DFT results

Al<sub>4</sub>Cu<sub>5</sub>Si [C2/m] by r2SCAN → ΔH<sub>f</sub> -0.12 eV/atom
MgNi3Be2 [P6/mmm] by r2SCAN → ΔH<sub>f</sub> -0.20 eV/atom
KPbNbTcO6 [P4mm] by r²SCAN+rVV10 → ΔH<sub>f</sub> -2.20 eV/atom
Eu<sub>2</sub>O<sub>2</sub>S [P-3m1] by r2SCAN → ΔH<sub>f</sub> -2.84 eV/atom